Simulation summary

According to PET-MAD-S 1.6+D3(BJ) (machine-learned potential), α-dilithium oxide has a unit cell volume of 92.79 Å³, a number of atoms in the cell of 12 and a volume per atom of 7.732 Å³.